DFT results

Crystal	Space group	Method	Unit cell volume (30 atoms) [Å³]
Li3V3NbO8	C2/m	PET-OMat-S (machine-learned potential)	320.4